tetragonal PtSnO4 (I41md) | DFT-r2SCAN | average volume per atom: 11.5 Å3/atom
monoclinic WSeTe (C2/m), -2% equibiaxial strain in (100) | r²SCAN+D3(BJ) | average volume per atom: 23.2 Å3/atom